DFT results

KAgO [P4/nmm, No. 129] | r2SCAN meta-GGA | unit cell volume: 102.5 Å³ | number of atoms in the cell: 6 | volume per atom: 17.08 Å³